1. CaAg₂MgF₆ in P2₁/c: r²SCAN+rVV10 cell volume per atom 13.2 Å³/atom